DFT results

formula & symmetry & functional & net magnetic moment μ [Bohr magnetons per atom] \\
\hline
rhombohedral Cs3NaIrO6 & R-3c & r2SCAN & 0.00 \\